crystal; symmetry; system; method; surface ionization energy [eV]
(0 0 1) MgHf2O5 surface; Cmcm, orthorhombic; MgO-terminated, with O beneath, from the bulk band edges; DFT (r2SCAN); 5.94